DFT results

Formula	Symmetry	System	Functional	Result
Li2Lu2STe3	C2, #5	-	optB88-vdW	calculated Eg^dir 2.383 eV
Al17BeFe9	P4/mmm, #123	-	r²SCAN+DMFT at 600 K with a fixed double counting	DMFT magnetic-ion character of the band-edge states (lesser of the two edge values, 0 if there is no gap or a broad band defines it) 0.00 %
CdMg2S4Zn	Amm2, #38	-	PET-OMAD-S+D3(BJ) (machine-learned potential)	softest optical mode frequency at q = 0 (negative if unstable) 42.23 1/cm; average lattice thermal conductivity at 300 K 6.986 W/mK; average lattice thermal conductivity of the isotopically pure crystal at 300 K 7.188 W/mK
alpha-quartz O2Si	-	As(Si)-V(Si) complex	HSE06	binding energy Eb (energy released on pairing) for As(Si)^{+} + V(Si)^{-} ⇌ (As(Si)-V(Si))^{0} 2.75 eV